| compound | space group | theory | result |
|---|---|---|---|
| HfGeSi$_{4}$N$_{8}$ | Pm, No. 6 | PBEsol | volume of the conventional unit cell 164.2 Å³; number of formula units Z 1 |
| trirutile FeTa$_{2}$O$_{6}$ | - | r2SCAN | volume of the unit cell 207.7 Å³; number of atoms in the cell 18 |
| BaPd$_{2}$Sb$_{2}$ | I4/mmm, No. 139 | PBEsol | unit-cell volume 241.4 Å³; number of atoms in the cell 10 |
| marcasite-type FeSe2 | Pnnm | PBEsol | volume of the conventional unit cell 95.49 Å³; number of formula units Z 2; volume per atom 15.91 Å³ |